Simulation summary

Crystal  Space group  System  Method  Result
CsLu$_{7}$S$_{11}$  Cmce  on the r2SCAN+rVV10 structure  HISS  calculated least direct gap 3.30 eV
AsKSr  Pnma  -  HSE06 hybrid DFT  calculated least direct gap 1.96 eV; calculated band gap with spin-orbit coupling 1.95 eV
BaSeCl  Immm  -  HSE06 hybrid DFT  calculated least direct gap 2.60 eV; calculated band gap with spin-orbit coupling 2.07 eV
Cl$_{6}$Cs$_{2}$MgV  P$\bar{3}$m1  -  HSE06 hybrid DFT  calculated least direct gap 4.58 eV